Calculations on Tl2Y2PaSe6 in C2/m with r2SCAN+rVV10 yield a magnitude of the Pa spin magnetic moment with spin-orbit coupling of 0.88 Bohr magnetons and a net spin moment with SOC of 0.93 μB per formula unit.